Formula, Space group, Functional, Mean on site force constant (Sr) [N/m], Mean on site force constant (B) [N/m], Mean on site force constant (N) [N/m], Mean on site force constant (Br) [N/m]
rhombohedral Sr2BN2Br, No. 166, DFT (r2SCAN), 104, 566, 346, 42